Calculated properties

* F$_{6}$He$_{2}$MgTi (space group Fm$\bar{3}$m): r²SCAN+D3(BJ) lowest optical phonon at the zone centre (negative if imaginary) 67.34 cm⁻¹, mean electronic relative permittivity 2.185, long-wavelength refractive index (mean over directions) 1.478, birefringence (extraordinary less ordinary index) 0.000
* Al$_{4}$N$_{3}$P (space group Pm), under biaxial strain of +3% in the (001) plane, other dimensions fixed: HSE06 lowest optical phonon at the zone centre (negative if imaginary) 173.5 cm⁻¹
* Cr2P2O7 (space group C2/m): r2SCAN (remark: not the ground state) lowest optical phonon at the zone centre (negative if imaginary) 61.18 cm⁻¹
* CuAl2-type NiTa$_{2}$, (100) in-plane biaxial strain of +1%: SevenNet-l3i5 (machine-learned potential) lowest optical phonon at the zone centre (negative if imaginary) 82.05 cm⁻¹
* HfTi$_{2}$ (space group P6/mmm): PET-OMat-S (machine-learned potential) lowest optical phonon at the zone centre (negative if imaginary) 109.9 cm⁻¹
* ordered GaP$_{0.2}$Sb$_{0.8}$ (space group R3m): PBEsol (remark: metallic, and in good metals electrons carry most of the heat; the lattice part leaves out scattering by electrons, so may be too high) lowest optical phonon at the zone centre (negative if imaginary) 33.84 cm⁻¹, mean lattice thermal conductivity at 300 K 15.10 W/(m K), lattice thermal conductivity across the c axis at 300 K 16.54 W/(m K), lattice thermal conductivity along the c axis at 300 K 12.24 W/(m K), mean lattice thermal conductivity at 300 K with a single isotope of each element 15.38 W/(m K)
* HfNb4 (space group C2/m): r2SCAN lowest optical phonon at the zone centre (negative if imaginary) 52.08 cm⁻¹
* NZr$_{2}$ (space group P$\bar{3}$m1): HSE06 lowest optical phonon at the zone centre (negative if imaginary) 160.7 cm⁻¹
* Hg4SSe3 (space group R3m), on the lattice of Cd4SSe3: r2SCAN lowest optical phonon at the zone centre (negative if imaginary) 15.12 cm⁻¹
* CsCl-type CuPd, (111) in-plane biaxial strain of -0.5%: PBEsol lowest optical phonon at the zone centre (negative if imaginary) 220.5 cm⁻¹
* RhAlBr6 (space group C2): PET-OMat-S+D3(BJ) (machine-learned potential) lowest optical phonon at the zone centre (negative if imaginary) 71.35 cm⁻¹
* HfNiCuIn (space group F-43m), -2% biaxial strain in the (001) plane: PET-OMat-S (machine-learned potential) lowest optical phonon at the zone centre (negative if imaginary) 127.9 cm⁻¹